Computed values

crystal	space group	method	total magnetic moment [μB per formula unit]
CsMg2Rh8Ge2As3	P4/mmm	DFT-r2SCAN	0.00